Calculated properties

Crystal  Symmetry  Theory  Remark  Result
Mg2Sn2As3P  C2  r2SCAN+rVV10  -  elastic constant (C11) 91.5 GPa; elastic constant (C12) 46.6 GPa; elastic constant (C13) 33.2 GPa; elastic constant (C22) 80.8 GPa; elastic constant (C23) 45.8 GPa; elastic constant (C33) 91.0 GPa
MgV₂O₂(PO₄)₂  P1  r2SCAN+U  -  elastic constant (C44) 77.0 GPa; elastic constant (C55) 59.1 GPa; elastic constant (C66) 47.2 GPa; elastic constant (C14) 13.2 GPa; elastic constant (C15) 1.8 GPa; elastic constant (C16) -3.8 GPa
GaIrO₄  P2₁/c  DFT-r2SCAN  -  elastic constant (C44) 167 GPa; elastic constant (C55) 120 GPa; elastic constant (C66) 158 GPa; elastic constant (C15) 51.7 GPa; elastic constant (C25) -25.2 GPa; elastic constant (C35) 31.7 GPa
ScRh₃B₂  P6/mmm  DFT-r2SCAN  -  elastic constant (C11) 371 GPa; elastic constant (C12) 139 GPa; elastic constant (C13) 177 GPa; elastic constant (C33) 372 GPa; elastic constant (C44) 120 GPa
C11H7N5  Cc  r2SCAN+rVV10  -  elastic constant (C46) 0.5 GPa
Sr₆MnIn(BO₃)₆  P1̄  r2SCAN+U  -  elastic constant (C11) 151 GPa; elastic constant (C12) 67.8 GPa; elastic constant (C13) 57.1 GPa; elastic constant (C22) 148 GPa; elastic constant (C23) 72.7 GPa; elastic constant (C33) 165 GPa
AuSnSb₂  Cmmm  r2SCAN+rVV10  -  elastic constant (C44) 68.5 GPa; elastic constant (C55) 12.7 GPa; elastic constant (C66) 8.0 GPa
C₁₄H₉BrOS  P2₁  r2SCAN+rVV10  -  elastic constant (C11) 21.3 GPa; elastic constant (C12) 10.5 GPa; elastic constant (C13) 6.0 GPa; elastic constant (C22) 16.5 GPa; elastic constant (C23) 10.4 GPa; elastic constant (C33) 24.9 GPa
Cu₂ZrTe₃  C2/m  r2SCAN+rVV10  -  elastic constant (C46) 1.7 GPa
Y6ZnS5  C2/m  DFT-r2SCAN  -  elastic constant (C11) 153 GPa; elastic constant (C12) 43.2 GPa; elastic constant (C13) 60.1 GPa; elastic constant (C22) 153 GPa; elastic constant (C23) 60.4 GPa; elastic constant (C33) 135 GPa
Mg9Ge5  R-3  DFT-r2SCAN  -  elastic constant (C11) 134 GPa; elastic constant (C12) 31.6 GPa; elastic constant (C13) 17.8 GPa; elastic constant (C33) 117 GPa; elastic constant (C44) 31.4 GPa; elastic constant (C14) 0.6 GPa
C15b YMgNi₄  -  DFT-r2SCAN  -  elastic constant (C11) 203 GPa; elastic constant (C12) 99.8 GPa; elastic constant (C44) 71.7 GPa
Sc₆Sb₃As₂Se  C2/m  DFT-r2SCAN  -  elastic constant (C44) 71.5 GPa; elastic constant (C55) 43.1 GPa; elastic constant (C66) 42.1 GPa; elastic constant (C15) 12.7 GPa; elastic constant (C25) -9.0 GPa; elastic constant (C35) -7.8 GPa
Nb₅C₂  C2/c  DFT-r2SCAN  -  elastic constant (C44) 86.3 GPa; elastic constant (C55) 97.4 GPa; elastic constant (C66) 51.2 GPa; elastic constant (C15) 16.1 GPa; elastic constant (C25) 1.6 GPa; elastic constant (C35) -8.1 GPa
SrTi(BO₃)₂  R3̄  DFT-r2SCAN  -  elastic constant (C15) -19.6 GPa
Pd5Ga2  Pnma  DFT-r2SCAN  -  elastic constant (C44) 64.4 GPa; elastic constant (C55) 45.7 GPa; elastic constant (C66) 68.7 GPa
ScHfZr2N4  P2/m  DFT-r2SCAN  -  elastic constant (C44) 190 GPa; elastic constant (C55) 189 GPa; elastic constant (C66) 172 GPa; elastic constant (C15) -28.2 GPa; elastic constant (C25) 28.9 GPa; elastic constant (C35) -1.3 GPa
YAg₂ScS₄  P2/m  DFT-r2SCAN  elastically unstable  elastic constant (C11) 129 GPa; elastic constant (C12) 52.8 GPa; elastic constant (C13) 48.7 GPa; elastic constant (C22) 144 GPa; elastic constant (C23) 55.7 GPa; elastic constant (C33) 88.3 GPa
Ti₂VGe₆  C222  DFT-r2SCAN  -  elastic constant (C44) 90.4 GPa; elastic constant (C55) 94.6 GPa; elastic constant (C66) 109 GPa
Tm2S3  Ia-3  DFT-r2SCAN  -  elastic constant (C11) 112 GPa; elastic constant (C12) 54.2 GPa; elastic constant (C44) 33.0 GPa
C₁₀H₁₂Nd₂O₁₄  P1̄  r2SCAN+rVV10  -  elastic constant (C45) -1.1 GPa; elastic constant (C46) 0.5 GPa; elastic constant (C56) 2.6 GPa
Sr₃Au₄Sb₂  C2/m  r2SCAN+rVV10  -  elastic constant (C46) -0.3 GPa
BaSrGa₂Ge₂  P3̄m1  DFT-r2SCAN  -  elastic constant (C11) 115 GPa; elastic constant (C12) 21.2 GPa; elastic constant (C13) 22.1 GPa; elastic constant (C33) 78.1 GPa; elastic constant (C44) 37.7 GPa; elastic constant (C14) -8.4 GPa
Y₄N₂Te₂S  C2/m  DFT-r2SCAN  -  elastic constant (C44) 3.0 GPa; elastic constant (C55) 22.0 GPa; elastic constant (C66) 51.8 GPa; elastic constant (C15) -12.2 GPa; elastic constant (C25) -14.9 GPa; elastic constant (C35) -5.5 GPa